formula	space group	functional	result
Bi2Se2Te	R3m	HSE06+D3	cell volume V (hexagonal axes) 461.0 Å³; number of formula units Z 3
cubic Ra2ZnSeO6	Fm-3m	PET-MAD-S 1.6 (machine-learned potential)	conventional cell volume (40 atoms) 523.4 Å³
orthorhombic Co2Pt3PdNi2	Pmm2	EAM (force field)	unit-cell volume 102.4 Å³; number of atoms in the cell 8
Mg2Ir3Sb	P-3m1	vdW-DF-cx	conventional cell volume 92.61 Å³; number of atoms in the cell 6
monoclinic YLuSi2O7	C2/m	DFT-PBE	cell volume V (44 atoms) 571.6 Å³
Ba3NTe	Cmcm	DFT-PBEsol	volume of the unit cell 1358 Å³; number of atoms in the cell 40
LaCu5Ag	Pnma	DFT-r2SCAN	unit cell volume (Z = 4) 438.2 Å³
orthorhombic Cu3FeSe2S2	Cmm2	DFT-PBEsol	cell volume (Z = 2) 305.1 Å³
MgTaPt2	P4/mmm	DFT-PBEsol	volume of the conventional unit cell (Z = 1) 62.68 Å³
tetragonal PbSnO3 (lead metastannate)	P4mm	vdW-DF-cx	unit cell volume 71.11 Å³; number of formula units Z 1
trigonal ordered Ti0.5Hf0.5C	P3m1	SevenNet-l3i5 (machine-learned potential)	unit cell volume 54.77 Å³; number of atoms in the cell 4
hexagonal Ti6CuGa2	P-62m	DFT-r2SCAN	unit-cell volume (Z = 1) 144.6 Å³